{"compound": "a-In20Ge17Te63 (at.%)", "method": "r2SCAN+rVV10", "remark": "a learned potential made the glass; this method failed its lab check; its conductivities tend to be low", "Allen-Feldman thermal conductivity at 100 K [W/m-K]": 0.129, "Allen-Feldman thermal conductivity at 150 K [W/m-K]": 0.134, "Allen-Feldman thermal conductivity at 200 K [W/m-K]": 0.136, "Allen-Feldman thermal conductivity at 250 K [W/m-K]": 0.137, "Allen-Feldman thermal conductivity at 400 K [W/m-K]": 0.138, "Allen-Feldman thermal conductivity at 500 K [W/m-K]": 0.138}
{"compound": "a-Sb47Se53 (at.%)", "method": "r2SCAN+rVV10", "remark": "a learned potential made the glass; this method failed its lab check; its conductivities tend to be low", "Allen-Feldman thermal conductivity at 100 K [W/m-K]": 0.158, "Allen-Feldman thermal conductivity at 150 K [W/m-K]": 0.169, "Allen-Feldman thermal conductivity at 200 K [W/m-K]": 0.173, "Allen-Feldman thermal conductivity at 250 K [W/m-K]": 0.175, "Allen-Feldman thermal conductivity at 400 K [W/m-K]": 0.177, "Allen-Feldman thermal conductivity at 500 K [W/m-K]": 0.178}
{"compound": "a-Sb32Se68 (at.%)", "method": "r2SCAN+rVV10", "remark": "this method failed its lab check; its conductivities tend to be low", "Allen-Feldman thermal conductivity at 600 K [W/m-K]": 0.165}
{"compound": "a-(Al2O3)0.333(MgO)0.533(SiO2)0.133", "method": "r2SCAN+rVV10", "remark": "a learned potential made the glass; this method failed its lab check; its conductivities tend to be low", "Allen-Feldman thermal conductivity at 100 K [W/m-K]": 0.591, "Allen-Feldman thermal conductivity at 150 K [W/m-K]": 0.905, "Allen-Feldman thermal conductivity at 200 K [W/m-K]": 1.13, "Allen-Feldman thermal conductivity at 250 K [W/m-K]": 1.29, "Allen-Feldman thermal conductivity at 400 K [W/m-K]": 1.55, "Allen-Feldman thermal conductivity at 500 K [W/m-K]": 1.63}
{"compound": "a-(SiO2)0.758(TiO2)0.143(B2O3)0.06(Al2O3)0.038", "method": "r2SCAN+rVV10", "remark": "a learned potential made the glass; this method failed its lab check; its conductivities tend to be low", "Allen-Feldman thermal conductivity at 600 K [W/m-K]": 1.04}
{"compound": "a-Si72C28 (mass density 2.301 g cm⁻³)", "method": "r2SCAN+rVV10", "remark": "a learned potential made the glass; this method failed its lab check; its conductivities tend to be low", "Allen-Feldman thermal conductivity at 100 K [W/m-K]": 0.384, "Allen-Feldman thermal conductivity at 150 K [W/m-K]": 0.542, "Allen-Feldman thermal conductivity at 200 K [W/m-K]": 0.638, "Allen-Feldman thermal conductivity at 250 K [W/m-K]": 0.697, "Allen-Feldman thermal conductivity at 400 K [W/m-K]": 0.779, "Allen-Feldman thermal conductivity at 500 K [W/m-K]": 0.802}
{"compound": "amorphous In60Sn40 oxide", "method": "r2SCAN+rVV10", "remark": "a learned potential made the glass; this method failed its lab check; its conductivities tend to be low", "Allen-Feldman thermal conductivity at 600 K [W/m-K]": 0.917}
{"compound": "amorphous B52N21H17Si10 at 1.729 g/cm³", "method": "r2SCAN+rVV10", "remark": "a learned potential made the glass; this method failed its lab check; its conductivities tend to be low", "Allen-Feldman thermal conductivity at 100 K [W/m-K]": 0.312, "Allen-Feldman thermal conductivity at 150 K [W/m-K]": 0.465, "Allen-Feldman thermal conductivity at 200 K [W/m-K]": 0.588, "Allen-Feldman thermal conductivity at 250 K [W/m-K]": 0.684, "Allen-Feldman thermal conductivity at 400 K [W/m-K]": 0.864, "Allen-Feldman thermal conductivity at 500 K [W/m-K]": 0.930}
{"compound": "a-(SiO2)0.6(SrO)0.4", "method": "r2SCAN+rVV10", "remark": "a learned potential made the glass; this method failed its lab check; its conductivities tend to be low", "Allen-Feldman thermal conductivity at 600 K [W/m-K]": 0.710}
{"compound": "amorphous Si45N39C16 at 2.666 g/cm³", "method": "r2SCAN+rVV10", "remark": "a learned potential made the glass; this method failed its lab check; its conductivities tend to be low", "Allen-Feldman thermal conductivity at 600 K [W/m-K]": 1.57}
{"compound": "a-Ge25As14Se61 (at.%)", "method": "r2SCAN+rVV10", "remark": "a learned potential made the glass; this method failed its lab check; its conductivities tend to be low", "Allen-Feldman thermal conductivity at 600 K [W/m-K]": 0.153}
{"compound": "a-Ge5Si15Te45Se35 (at.%)", "method": "r2SCAN+rVV10", "remark": "a learned potential made the glass; the alloy has partly unmixed; this method failed its lab check; its conductivities tend to be low", "Allen-Feldman thermal conductivity at 600 K [W/m-K]": 0.120}
{"compound": "a-SiO2–GeO2–Al2O3 (82.1 mol% SiO2, 12.6 mol% GeO2, 5.3 mol% Al2O3)", "method": "r2SCAN+rVV10", "remark": "a learned potential made the glass; this method failed its lab check; its conductivities tend to be low", "Allen-Feldman thermal conductivity at 600 K [W/m-K]": 0.992}
{"compound": "amorphous Ge41As20Sn8Te31", "method": "r2SCAN+rVV10", "remark": "a learned potential made the glass; this method failed its lab check; its conductivities tend to be low", "Allen-Feldman thermal conductivity at 100 K [W/m-K]": 0.166, "Allen-Feldman thermal conductivity at 150 K [W/m-K]": 0.175, "Allen-Feldman thermal conductivity at 200 K [W/m-K]": 0.179, "Allen-Feldman thermal conductivity at 250 K [W/m-K]": 0.181, "Allen-Feldman thermal conductivity at 400 K [W/m-K]": 0.183, "Allen-Feldman thermal conductivity at 500 K [W/m-K]": 0.184}
{"compound": "amorphous Si69Mg31 oxynitride with 25% N", "method": "r2SCAN+rVV10", "remark": "a learned potential made the glass; this method failed its lab check; its conductivities tend to be low", "Allen-Feldman thermal conductivity at 100 K [W/m-K]": 0.500, "Allen-Feldman thermal conductivity at 150 K [W/m-K]": 0.743, "Allen-Feldman thermal conductivity at 200 K [W/m-K]": 0.915, "Allen-Feldman thermal conductivity at 250 K [W/m-K]": 1.04, "Allen-Feldman thermal conductivity at 400 K [W/m-K]": 1.25, "Allen-Feldman thermal conductivity at 500 K [W/m-K]": 1.32}
{"compound": "a-As50Te50", "method": "r2SCAN+rVV10", "remark": "a learned potential made the glass; this method failed its lab check; its conductivities tend to be low", "Allen-Feldman thermal conductivity at 600 K [W/m-K]": 0.136}
{"compound": "amorphous Al60Si40 oxynitride with 8% N", "method": "r2SCAN+rVV10", "remark": "a learned potential made the glass; this method failed its lab check; its conductivities tend to be low", "Allen-Feldman thermal conductivity at 600 K [W/m-K]": 1.46}
{"compound": "a-As31Se69 (at.%)", "method": "r2SCAN+rVV10", "remark": "a learned potential made the glass; this method failed its lab check; its conductivities tend to be low", "Allen-Feldman thermal conductivity at 100 K [W/m-K]": 0.134, "Allen-Feldman thermal conductivity at 150 K [W/m-K]": 0.142, "Allen-Feldman thermal conductivity at 200 K [W/m-K]": 0.146, "Allen-Feldman thermal conductivity at 250 K [W/m-K]": 0.147, "Allen-Feldman thermal conductivity at 400 K [W/m-K]": 0.150, "Allen-Feldman thermal conductivity at 500 K [W/m-K]": 0.150}
{"compound": "amorphous Si66Ca34 oxynitride with 52% N", "method": "r2SCAN+rVV10", "remark": "a learned potential made the glass; this method failed its lab check; its conductivities tend to be low", "Allen-Feldman thermal conductivity at 100 K [W/m-K]": 0.445, "Allen-Feldman thermal conductivity at 150 K [W/m-K]": 0.644, "Allen-Feldman thermal conductivity at 200 K [W/m-K]": 0.783, "Allen-Feldman thermal conductivity at 250 K [W/m-K]": 0.881, "Allen-Feldman thermal conductivity at 400 K [W/m-K]": 1.05, "Allen-Feldman thermal conductivity at 500 K [W/m-K]": 1.11}
{"compound": "a-Sb28Te72 (at.%)", "method": "r2SCAN+rVV10", "remark": "a learned potential made the glass; this method failed its lab check; its conductivities tend to be low", "Allen-Feldman thermal conductivity at 100 K [W/m-K]": 0.148, "Allen-Feldman thermal conductivity at 150 K [W/m-K]": 0.154, "Allen-Feldman thermal conductivity at 200 K [W/m-K]": 0.157, "Allen-Feldman thermal conductivity at 250 K [W/m-K]": 0.158, "Allen-Feldman thermal conductivity at 400 K [W/m-K]": 0.159, "Allen-Feldman thermal conductivity at 500 K [W/m-K]": 0.159}
{"compound": "amorphous Si21Ge12Te38Se29", "method": "r2SCAN+rVV10", "remark": "a learned potential made the glass; this method failed its lab check; its conductivities tend to be low", "Allen-Feldman thermal conductivity at 100 K [W/m-K]": 0.107, "Allen-Feldman thermal conductivity at 150 K [W/m-K]": 0.113, "Allen-Feldman thermal conductivity at 200 K [W/m-K]": 0.116, "Allen-Feldman thermal conductivity at 250 K [W/m-K]": 0.117, "Allen-Feldman thermal conductivity at 400 K [W/m-K]": 0.119, "Allen-Feldman thermal conductivity at 500 K [W/m-K]": 0.120}
{"compound": "amorphous 57.7PbO·19.4Bi2O3·22.9SiO2", "method": "r2SCAN+rVV10", "remark": "a learned potential made the glass; the cells have voids; this method failed its lab check; its conductivities tend to be low", "Allen-Feldman thermal conductivity at 600 K [W/m-K]": 0.371}
{"compound": "a-SiO2–ZnO (94 mol% SiO2, 6 mol% ZnO)", "method": "r2SCAN+rVV10", "remark": "a learned potential made the glass; the cells have voids; this method failed its lab check; its conductivities tend to be low", "Allen-Feldman thermal conductivity at 600 K [W/m-K]": 1.08}
{"compound": "a-Ge32As28Se40 (at.%)", "method": "r2SCAN+rVV10", "remark": "a learned potential made the glass; this method failed its lab check; its conductivities tend to be low", "Allen-Feldman thermal conductivity at 600 K [W/m-K]": 0.180}